First-principles data

We ran PET-MAD-S 1.6 (machine-learned potential) on Cs3RbK2Sb2 in P3m1 and found that its unit cell volume is 403.4 Å³, its number of formula units Z is 1 and its volume per atom is 50.43 Å³.
When Ta2Ru in P4/mmm is calculated with LDA, the unit cell volume is 94.97 Å³ and the number of formula units Z is 2.
We ran MS0 on D019 Ni3Sn and found that its unit cell volume is 98.31 Å³ and its number of formula units Z is 2.
We ran PBE+U on pyrochlore Tm2V2O7 and found that its unit cell volume is 1008 Å³, its number of atoms in the cell is 88 and its volume per atom is 11.46 Å³.
We ran r²SCAN+rVV10 on W8Cr in I4/mmm and found that its unit cell volume is 276.4 Å³, its number of formula units Z is 2 and its volume per atom is 15.35 Å³.
When Li2MgZnBi2 in P-4m2 is calculated with BLYP, the unit cell volume (6 atoms) is 161.0 Å³ and the volume per atom is 26.84 Å³.
We ran PBEsol on silica in Cc and found that its unit cell volume (Z = 8) is 371.6 Å³.
We ran PET-OMat-S (machine-learned potential) on WC-type niobium nitride and found that its unit cell volume (2 atoms) is 22.22 Å³ and its volume per atom is 11.11 Å³.
We ran r²SCAN+D3(BJ) on CdGaSn2 in P4/mmm and found that its unit cell volume is 92.77 Å³ and its number of formula units Z is 1.
We ran PBEsol on BeZn3S4 in P3m1 and found that its unit cell volume (8 atoms) is 143.9 Å³.
When Hg3Be3Se4Te2 in P3m1 is calculated with PET-MAD-S 1.6 (machine-learned potential), the unit cell volume is 298.3 Å³, the number of atoms in the cell is 12 and the volume per atom is 24.86 Å³.
We ran BLYP on alpha-mercury sulfide and found that its unit cell volume is 160.2 Å³ and its number of formula units Z is 3.
When barium digermanide in P-3m1 is calculated with SG4, the unit cell volume (Z = 1) is 80.06 Å³ and the volume per atom is 26.69 Å³.
We ran r2SCAN on SrLaAg2 in Amm2 and found that its unit cell volume (Z = 2) is 239.0 Å³.
We ran GFN1-xTB (tight binding) on Pb3SnSe4 in I4/mmm and found that its unit cell volume (16 atoms) is 399.4 Å³ and its volume per atom is 24.96 Å³.
When AgHgN in P-6m2 is calculated with revPBE+D3(BJ)+SOC, the unit cell volume (3 atoms) is 56.41 Å³ and the volume per atom is 18.80 Å³.